Computed values

Li2TaNbO6 [R-3] by AM05 => volume of the conventional unit cell (hexagonal axes) 319.9 Å³, number of atoms in the cell 30
Ag₂GeHgSe₄ [I-42m] by r2SCAN meta-GGA => volume of the conventional unit cell 425.6 Å³, number of formula units Z 2